Calculated properties

PBEsol+DMFT gives Mn4YBaP4 (P4/mmm) (at 4.5 GPa) a linear specific heat coefficient γ of 84.57 mJ/(mol K²).

r²SCAN predicts that NbRhP (P-62m) has a formation energy relative to the convex hull of 26 meV per atom, a cohesion energy of 6.03 eV/atom, a total DOS at the Fermi energy of 0.47 per eV per atom, a bare Sommerfeld coefficient of 3.30 mJ/(mol K²) and a mass per unit volume of 8.79 g/cc.

r²SCAN gives SnPtSr (Pnma) a formation energy relative to the convex hull of 0.0 meV per atom, a cohesion energy of 4.51 eV/atom, a total DOS at the Fermi energy of 0.39 per eV per atom, a bare Sommerfeld coefficient of 2.76 mJ/(mol K²), a mass per unit volume of 9.11 g/cc and a SOC-corrected formation energy of -0.910 eV/atom.

r²SCAN gives Ta6C5 (C2/m) a formation energy relative to the convex hull of 0.0 meV per atom, a cohesion energy of 8.52 eV/atom, a total DOS at the Fermi energy of 0.30 per eV per atom, a bare Sommerfeld coefficient of 7.8 mJ/(mol K²), a mass per unit volume of 14.45 g/cc and a SOC-corrected formation energy of -0.712 eV/atom.